First-principles data

Formula, Space group, Case, Method, Result
GaPtSc, Pnma, "Ti replacing Sc (TiSc), 1 in every 8 substituted", WC, DOS within ~0.4 eV of E_F 0.532 states/eV per atom
PTeY₂, C2/m, -, PBEsol, DOS within ~0.4 eV of E_F 0.347 states/eV per atom
NOTi₄, I4₁md, -, optB86b-vdW, DOS within ~0.4 eV of E_F 0.557 states/eV per atom
AlGaLaPd, R3m, -, r2SCAN, DOS within ~0.4 eV of E_F 0.645 states/eV per atom
niobium carbide, P6₃/mmc, "neutral Nb monovacancy (VNb) (site 1 of 2), periodic cell with 48 atoms", HSE06, DOS within ~0.4 eV of E_F 0.276 states/eV per atom
Ge₆MoV₂, C222, "neutral vanadium on the Ge site (next to 5 Ge, 3 Mo and 2 V), periodic cell with 36 atoms", r2SCAN, DOS within ~0.4 eV of E_F 0.474 states/eV per atom
Cd₄S₄SeSn, R3m, -, r²SCAN+SOC, DOS within ~0.4 eV of E_F 0.073 states/eV per atom
In₃Ni₂Sn, Fmm2, -, r2SCAN, DOS within ~0.4 eV of E_F 0.470 states/eV per atom; Γ-point frequency of the computational cell's topmost phonon branch 196.2 cm-1
HfNbSe₈Zr₂, C2/m, "(100)-plane biaxial strain: +2%, cell clamped out of plane", HSE06, DOS within ~0.4 eV of E_F 0.315 states/eV per atom
SrMgCu2Si2, P-3m1, "neutral Cu-on-Mg antisite, 24-atom cell", r²SCAN+SOC, DOS within ~0.4 eV of E_F 0.392 states/eV per atom
Cd₂MgPd₃Zn₂, Immm, -, rev-vdW-DF2, DOS within ~0.4 eV of E_F 0.276 states/eV per atom
CaLa₃Rh₂Si₂, P1, -, HSE06, DOS within ~0.4 eV of E_F 0.533 states/eV per atom
AlCu₄GaS₆, Cm, -, HSE06, DOS within ~0.4 eV of E_F 0.392 states/eV per atom
MgZrRuRh, F-43m, -, PBEsol, DOS within ~0.4 eV of E_F 0.550 states/eV per atom
Mg2Ni3As, R-3m, -, vdW-DF3-opt2, DOS within ~0.4 eV of E_F 0.501 states/eV per atom
HfTa2Zr3GaBi2, Amm2, -, LDA, DOS within ~0.4 eV of E_F 0.672 states/eV per atom